Within r2SCAN+D3(BJ), KClF6 (R-3) is found to have a unit cell volume (hexagonal axes) of 329.4 Å³ and a number of formula units Z of 3.
Within r2SCAN+rVV10, antiperovskite InLa3O (Pm-3m, No. 221) is found to have a unit cell volume (Z = 1) of 129.7 Å³ and a volume per atom of 25.94 Å³.
Within EAM (force field), FeCo2Pd (P4/mmm) is found to have a unit cell volume of 49.48 Å³, a number of atoms in the cell of 4 and a volume per atom of 12.37 Å³.
Al2Mn3Ge (Cmmm, No. 65) was studied in DFT (r2SCAN), where its unit cell volume (12 atoms) equals 166.8 Å³.
WMgO4 (I4_1/a, No. 88) was studied in DFT (r2SCAN), where its unit cell volume equals 262.1 Å³, its number of formula units Z equals 4 and its volume per atom equals 10.92 Å³.
Within r2SCAN+U, V2CuPbO8 (C2/m, No. 12) is found to have a unit cell volume of 312.0 Å³, a number of atoms in the cell of 24 and a volume per atom of 13.00 Å³.
Within MACE-MPA-0 (machine-learned potential), Ag4PdYb (F-43m, No. 216) is found to have a unit cell volume (Z = 4) of 474.5 Å³ and a volume per atom of 19.77 Å³.
Within MS2, AuBaGe2 (R-3m, No. 166) is found to have a unit cell volume (hexagonal axes, Z = 3) of 291.5 Å³.
CaLaV3O7 (P21) was studied in PBE+U, where its unit cell volume (Z = 2) equals 350.9 Å³.
Within SCAN, CsKH6SnO6 (R3, No. 146) is found to have a unit cell volume (hexagonal axes) of 522.9 Å³ and a number of formula units Z of 3.
Th3Si2 (P4/mbm, No. 127) was studied in MS2, where its unit cell volume (Z = 2) equals 248.2 Å³.
Within hybrid DFT (HSE06), A15 AuZr3 (Pm-3n, No. 223) is found to have a unit cell volume of 166.6 Å³, a number of atoms in the cell of 8 and a volume per atom of 20.83 Å³.
Within DFT (PBE), CsCl-type CsI (Pm-3m, No. 221) is found to have a unit cell volume (2 atoms) of 101.9 Å³.
Within PET-OMat-S (machine-learned potential), Si3Sn (Fm-3m, No. 225) is found to have a unit cell volume of 291.9 Å³ and a number of formula units Z of 4.
Zn2Ca3O5 (R-3m, No. 166) was studied in rigid-ion Morse (force field), where its unit cell volume (hexagonal axes) equals 352.0 Å³, its number of formula units Z equals 3 and its volume per atom equals 11.73 Å³.
CuMg3S3Se (Cm, No. 8) was studied in DFT (PBEsol), where its unit cell volume equals 350.7 Å³, its number of formula units Z equals 2 and its volume per atom equals 21.92 Å³.